Simulation summary

KAg(SO₄)₂ (No. 2); r2SCAN; average K Bader charge 0.91 e; average Ag Bader charge 1.30 e; average S Bader charge 4.04 e; average O Bader charge -1.29 e
Ti3Ru4Ga (Pmmm); r2SCAN; average Ti Bader charge 1.46 e; average Ru Bader charge -1.18 e; average Ga Bader charge 0.33 e
Cr₄OF₁₁ (No. 3); r2SCAN+U; average Cr Bader charge 2.12 e; average O Bader charge -0.81 e; average F Bader charge -0.70 e
Ba₂Pd₄In₃Sb (No. 115); r2SCAN; average Ba Bader charge 1.29 e; average Pd Bader charge -0.82 e; average In Bader charge 0.29 e; average Sb Bader charge -0.18 e